First-principles data

We ran DFT (r2SCAN) on VCu (P4/nmm) and found that its ρ is 7.53 g/cm3, its formation energy ΔEcp relative to the most competing phases is 73 meV per atom, its E_coh per atom is 4.21 eV atom⁻¹ and its density of states at the Fermi level is 0.62 per eV per atom.
We ran DFT (r2SCAN) on Ca2Zr7O16 (R-3) and found that its ρ is 5.22 g/cm3, its formation energy ΔEcp relative to the most competing phases is -4 meV per atom and its E_coh per atom is 7.26 eV atom⁻¹.
When BaTl2Sb (P4mm) is calculated with r²SCAN+rVV10, the ρ is 8.11 g/cm3, the formation energy ΔEcp relative to the most competing phases is 0 meV per atom, the E_coh per atom is 3.05 eV atom⁻¹ and the density of states at the Fermi level is 0.25 per eV per atom.
We ran r²SCAN+U+rVV10 on CuCoGeO4 (Imma) and found that its ρ is 5.99 g/cm3 and its formation energy ΔEcp relative to the most competing phases is 29 meV per atom.
When amorphous lanthanum silicon yttrium titanium oxide (La0.42Si0.4Y0.1Ti0.08O1.74) is calculated with a learned potential, the mass density is 4.577 g/cm3, the total atomic number density is 68.585 atoms/nm³ and the mean coordination of the cations is 5.772.
We ran r²SCAN+rVV10 on MgIr2Si4O12 (P-1) and found that its ρ is 5.25 g/cm3, its formation energy ΔEcp relative to the most competing phases is 152 meV per atom and its E_coh per atom is 6.06 eV atom⁻¹.
We ran DFT (r2SCAN) on Sc4B (Cmcm) and found that its ρ is 3.08 g/cm3, its formation energy ΔEcp relative to the most competing phases is 103 meV per atom, its E_coh per atom is 4.63 eV atom⁻¹ and its density of states at the Fermi level is 0.81 per eV per atom.
When Sr2SnO4 (Cmce) is calculated with DFT (r2SCAN), the ρ is 5.71 g/cm3.